Compound; Symmetry; Functional; Result
tetragonal HfPd9Al2; #123; DFT (r2SCAN); "5d orbital population per Hf atom (occupied states) 2.7; normalized first moment of the occupied Hf 5d projected density of states about EF -3.11 eV; 4d orbital population per Pd atom (occupied states) 9.3; normalized first moment of the occupied Pd 4d projected density of states about EF -2.88 eV; 3p orbital population per Al atom (occupied states) 1.9; normalized first moment of the occupied Al 3p projected density of states about EF -3.87 eV"
Mg4HfAu5; P4/mmm; DFT (r2SCAN); "5d orbital population per Hf atom (occupied states) 3.2; normalized first moment of the occupied Hf 5d projected density of states about EF -2.72 eV; 5d orbital population per Au atom (occupied states) 9.8; normalized first moment of the occupied Au 5d projected density of states about EF -5.15 eV"
LaNbPO; P4/nmm; DFT (r2SCAN); "3p orbital population per P atom (occupied states) 3.7; normalized first moment of the occupied P 3p projected density of states about EF -3.27 eV; 2p orbital population per O atom (occupied states) 4.6; normalized first moment of the occupied O 2p projected density of states about EF -3.73 eV"
monoclinic Li2BaNb2O7; #12; DFT (r2SCAN); "5p orbital population per Ba atom (occupied states) 5.9; normalized first moment of the occupied Ba 5p projected density of states about the VBM -10.02 eV; 4d orbital population per Nb atom (occupied states) 2.6; normalized first moment of the occupied Nb 4d projected density of states about the VBM -3.56 eV; 2p orbital population per O atom (occupied states) 5.0; normalized first moment of the occupied O 2p projected density of states about the VBM -2.10 eV"
monoclinic ZrTiRh2Bi2; #6; DFT (r2SCAN); "4d orbital population per Zr atom (occupied states) 3.0; normalized first moment of the occupied Zr 4d projected density of states about the VBM -2.16 eV; 3d orbital population per Ti atom (occupied states) 2.8; normalized first moment of the occupied Ti 3d projected density of states about the VBM -1.58 eV; 4d orbital population per Rh atom (occupied states) 8.4; normalized first moment of the occupied Rh 4d projected density of states about the VBM -2.73 eV"
monoclinic IrO(PO4); #15; DFT (r2SCAN); "5d orbital population per Ir atom (occupied states) 6.4; normalized first moment of the occupied Ir 5d projected density of states about EF -4.31 eV; 3p orbital population per P atom (occupied states) 1.0; normalized first moment of the occupied P 3p projected density of states about EF -6.42 eV; 2p orbital population per O atom (occupied states) 4.9; normalized first moment of the occupied O 2p projected density of states about EF -4.32 eV"
SnTa2O6; C2/c; DFT (r2SCAN); "2p orbital population per O atom (occupied states) 4.9; normalized first moment of the occupied O 2p projected density of states about the VBM -3.84 eV"
Y5In2As; I4/mcm; DFT (r2SCAN); "4s orbital population per As atom (occupied states) 1.6; normalized first moment of the occupied As 4s projected density of states about EF -11.07 eV; 4p orbital population per As atom (occupied states) 3.9; normalized first moment of the occupied As 4p projected density of states about EF -3.13 eV"
monoclinic Zr2Ir2Ge; #15; DFT (r2SCAN); "4d orbital population per Zr atom (occupied states) 2.9; normalized first moment of the occupied Zr 4d projected density of states about EF -2.62 eV; 5d orbital population per Ir atom (occupied states) 8.0; normalized first moment of the occupied Ir 5d projected density of states about EF -3.10 eV; 4s orbital population per Ge atom (occupied states) 1.4; normalized first moment of the occupied Ge 4s projected density of states about EF -9.66 eV"
orthorhombic LaTe2S; #63; r2SCAN+rVV10; "5d orbital population per La atom (occupied states) 1.8; 4f orbital population per La atom (occupied states) 0.2; normalized first moment of the occupied La 4f projected density of states about EF -2.20 eV; 5s orbital population per Te atom (occupied states) 1.9; normalized first moment of the occupied Te 5s projected density of states about EF -11.43 eV; 5p orbital population per Te atom (occupied states) 4.1"
PtIBr3; Cc; r2SCAN+rVV10; "5d orbital population per Pt atom (occupied states) 8.4; normalized first moment of the occupied Pt 5d projected density of states about the VBM -4.06 eV; 5p orbital population per I atom (occupied states) 5.1; normalized first moment of the occupied I 5p projected density of states about the VBM -1.48 eV; 4p orbital population per Br atom (occupied states) 5.2; normalized first moment of the occupied Br 4p projected density of states about the VBM -2.90 eV"
monoclinic PrVO3; #14; r2SCAN+U; "5d orbital population per Pr atom (occupied states) 1.2; normalized first moment of the occupied Pr 5d projected density of states about the VBM -4.67 eV; 3d orbital population per V atom (occupied states) 3.1; normalized first moment of the occupied V 3d projected density of states about the VBM -2.52 eV; 2p orbital population per O atom (occupied states) 5.0; normalized first moment of the occupied O 2p projected density of states about the VBM -4.19 eV"
tetragonal CaAu4Ga2; #139; DFT (r2SCAN); "5d orbital population per Au atom (occupied states) 9.7; normalized first moment of the occupied Au 5d projected density of states about EF -4.97 eV; 4s orbital population per Ga atom (occupied states) 1.3; normalized first moment of the occupied Ga 4s projected density of states about EF -6.92 eV; 4p orbital population per Ga atom (occupied states) 2.5; normalized first moment of the occupied Ga 4p projected density of states about EF -4.30 eV"
trigonal LiZnInCl6; #163; DFT (r2SCAN); "3d orbital population per Zn atom (occupied states) 10; normalized first moment of the occupied Zn 3d projected density of states about the VBM -4.79 eV; 5s orbital population per In atom (occupied states) 0.8; normalized first moment of the occupied In 5s projected density of states about the VBM -6.04 eV; 5p orbital population per In atom (occupied states) 1.4; 3p orbital population per Cl atom (occupied states) 5.5"
CrAg7; Fm-3m; DFT (r2SCAN); "3d orbital population per Cr atom (occupied states) 5.0; normalized first moment of the occupied Cr 3d projected density of states about EF -1.59 eV; 4d orbital population per Ag atom (occupied states) 9.9; normalized first moment of the occupied Ag 4d projected density of states about EF -4.86 eV"
monoclinic K2BaPaTe4; #10; r2SCAN+rVV10; "3p orbital population per K atom (occupied states) 6.0; normalized first moment of the occupied K 3p projected density of states about the VBM -14.31 eV; 5p orbital population per Ba atom (occupied states) 6.0; normalized first moment of the occupied Ba 5p projected density of states about the VBM -13.25 eV; 6d orbital population per Pa atom (occupied states) 2.4; 5f orbital population per Pa atom (occupied states) 1.8"
hexagonal BaPb3O4; #190; DFT (r2SCAN); "5p orbital population per Ba atom (occupied states) 5.9; normalized first moment of the occupied Ba 5p projected density of states about the VBM -11.50 eV; 6s orbital population per Pb atom (occupied states) 1.6; normalized first moment of the occupied Pb 6s projected density of states about the VBM -5.92 eV; 6p orbital population per Pb atom (occupied states) 1.3; normalized first moment of the occupied Pb 6p projected density of states about the VBM -2.24 eV"
tetragonal La2PdPt3Al4; #115; DFT (r2SCAN); "5d orbital population per La atom (occupied states) 2.1; normalized first moment of the occupied La 5d projected density of states about EF -2.59 eV; 4f orbital population per La atom (occupied states) 0.2; normalized first moment of the occupied La 4f projected density of states about EF -2.11 eV; 4d orbital population per Pd atom (occupied states) 9.3; normalized first moment of the occupied Pd 4d projected density of states about EF -3.64 eV"
rhombohedral BaPtSn2; #166; DFT (r2SCAN); "5p orbital population per Ba atom (occupied states) 6.0; normalized first moment of the occupied Ba 5p projected density of states about EF -13.98 eV; 5d orbital population per Pt atom (occupied states) 9.1; normalized first moment of the occupied Pt 5d projected density of states about EF -3.30 eV; 5s orbital population per Sn atom (occupied states) 1.6; normalized first moment of the occupied Sn 5s projected density of states about EF -7.29 eV"
MgTiPtZn; F-43m; DFT (r2SCAN); "3d orbital population per Ti atom (occupied states) 3.3; normalized first moment of the occupied Ti 3d projected density of states about the VBM -1.47 eV; 5d orbital population per Pt atom (occupied states) 9.0; normalized first moment of the occupied Pt 5d projected density of states about the VBM -3.65 eV; 3d orbital population per Zn atom (occupied states) 10; normalized first moment of the occupied Zn 3d projected density of states about the VBM -7.04 eV"
tetragonal YNiZnGa2; #119; DFT (r2SCAN); "4d orbital population per Y atom (occupied states) 2.1; normalized first moment of the occupied Y 4d projected density of states about EF -2.30 eV; 3d orbital population per Ni atom (occupied states) 8.9; normalized first moment of the occupied Ni 3d projected density of states about EF -1.63 eV; 3d orbital population per Zn atom (occupied states) 9.9; normalized first moment of the occupied Zn 3d projected density of states about EF -7.63 eV"
tetragonal La5Au4In; #123; DFT (r2SCAN); "5d orbital population per La atom (occupied states) 2.2; normalized first moment of the occupied La 5d projected density of states about EF -2.28 eV; 4f orbital population per La atom (occupied states) 0.2; normalized first moment of the occupied La 4f projected density of states about EF -1.88 eV; 5d orbital population per Au atom (occupied states) 9.6; normalized first moment of the occupied Au 5d projected density of states about EF -4.86 eV"
monoclinic Ba2Co(OH)6; #14; r2SCAN+U; "1s orbital population per H atom (occupied states) 0.3; normalized first moment of the occupied H 1s projected density of states about the VBM -5.85 eV"
tetragonal CrPaGe2O8; #119; r2SCAN+U; "4s orbital population per Ge atom (occupied states) 0.6; normalized first moment of the occupied Ge 4s projected density of states about the VBM -7.15 eV; 4p orbital population per Ge atom (occupied states) 0.9; normalized first moment of the occupied Ge 4p projected density of states about the VBM -4.10 eV; 2p orbital population per O atom (occupied states) 4.9; normalized first moment of the occupied O 2p projected density of states about the VBM -2.46 eV"